| Compound | Symmetry | System | Functional | Result |
|---|---|---|---|---|
| CdHgTe2 | P3m1 | substitutional lanthanum on the mercury site (LaHg), Δμ at the growth limit of lowest defect ΔHf | r2SCAN+rVV10 with HSE06 band edges | formation energy with Fermi level at valence band top (charge +1) 0.89 eV; formation energy with Fermi level at valence band top (charge 0) 1.50 eV |
| anti-bixbyite Mg3P2 | - | substitutional silicon on the phosphorus site (SiP), 8a site (0, 0, 0), most favorable growth conditions for the defect | r2SCAN with HSE06 band edges | formation energy with Fermi level at valence band top (charge +3) 0.10 eV; formation energy with Fermi level at valence band top (charge 0) 1.62 eV; formation energy with Fermi level at valence band top (charge -1) 2.62 eV |